Calculated properties

Calculations on zinc-blende CdS in F-43m with r²SCAN, quasi-harmonic to first order yield an average linear CTE at room temperature (r2SCAN) of 4.0 ppm/°C, a r²SCAN mean coefficient of linear thermal expansion (CLTE) between 300 and 1000 K of 4.7 ppm/°C, a r2SCAN Grüneisen parameter γ at room temperature of 0.48 and an αV BT (300 K, r²SCAN) of 0.72 MPa/K. As measured, CdS (phase not stated) has a linear thermal expansion coefficient of 4.2 10⁻⁶/K (polycrystal, 300 K, pressed). As measured, CdS (wurtzite, P63mc) has a Grüneisen parameter of -0.8 (low-temperature limit, from thermal expansion).